First-principles data

Crystal; Symmetry; System; Functional; Remark; Result
hexagonal Ba4Nb2O9; #176; Cl-for-O substitution, atomic position 12i: 0.11, 0.36, 0.61; r2SCAN with HSE06 band edges; -; emission FWHM at 300 K for hole capture in charge state 0 0.66 eV
triclinic sodium metaphosphate; #2; Na monovacancy, atomic position 2i: 0.06, 0.25, 0.28; r2SCAN with HSE06 band edges; further charges may be stable; luminescence band width at 300 K for capture of an electron by the defect with charge 0 0.92 eV